We ran DFT-PBEsol on BaAuSb (space group P63/mmc) and found that its second-order elastic constant C44 is 25.10 GPa, its νH is 0.260, its longitudinal sound velocity vl (polycrystalline) is 3.300 km s⁻¹, its transverse wave speed cT in a polycrystalline solid is 1.880 km s⁻¹ and its θD from elastic constants is 200.2 K. When La2Sb (space group I4/mmm) is calculated with DFT-r2SCAN, the crystallographic density Dx is 6.70 g/cc, the energy relative to competing phases is -33 meV per atom, the cohesive energy of the solid is 4.55 eV/atom and the total density of states (TDOS) at EF is 0.89 per eV per atom. In experiments on La2Sb (I4/mmm), the density is 6.87 g/cm³ (298 K, X-ray density).